First-principles data

compound	space group	method	remark	result
ScCaSr2Se4	P2/m	r2SCAN+rVV10	-	unit cell volume (8 atoms) 208.7 Å³
SnSiO4	Pnma	r2SCAN+rVV10	-	unit-cell volume (24 atoms) 283.4 Å³
Mo2W3Al3	Cmm2	EAM (force field)	doubtful: it relaxed to a cell whose proportions differ from the given one's by over 8%	conventional cell volume 266.1 Å³; number of atoms in the cell 16
Sn2Zr	I4_1/amd	DFT (PBEsol)	-	cell volume V 544.7 Å³; number of atoms in the cell 24; volume per atom 22.70 Å³
MoWSe3Te	P2/m	PBE+D3(BJ)	-	unit cell volume (12 atoms) 251.3 Å³
Ni2Ti	Fmmm	EAM (force field)	doubtful: it relaxed to a cell whose proportions differ from the given one's by over 8%	unit cell volume 157.1 Å³; number of formula units Z 4
V2HfSrO8	P-3m1	DFT (PBEsol)	-	unit cell volume (12 atoms) 185.0 Å³; volume per atom 15.42 Å³
Ga5Au3Sr	Cmcm	DFT (r2SCAN)	-	unit cell volume (Z = 4) 731.5 Å³
In23BeAg7MgAs16Se16	P1	HSEsol	-	cell volume (64 atoms) 1735 Å³; volume per atom 27.11 Å³
AuRb4I2Cl	P2/m	r2SCAN+D3(BJ)-ATM+SOC	-	cell volume V 347.8 Å³; number of atoms in the cell 8
KGa5SnP6	P3m1	hybrid DFT (HSE06)	-	cell volume V 293.3 Å³; number of atoms in the cell 13
Ga3AuLa3Ge2	P-62m	DFT (r2SCAN)	-	unit cell volume 209.3 Å³; number of atoms in the cell 9